First-principles data

formula  space group  theory  result
MgGaAlTe₄  #82  r²SCAN+rVV10  stiffness coefficient c16 0.6 GPa
C8H4KNO2  P21/c  r²SCAN+rVV10  stiffness coefficient c44 12.9 GPa; stiffness coefficient c55 9.3 GPa; stiffness coefficient c66 4.4 GPa; stiffness coefficient c15 -0.8 GPa; stiffness coefficient c25 -1.5 GPa; stiffness coefficient c35 8.0 GPa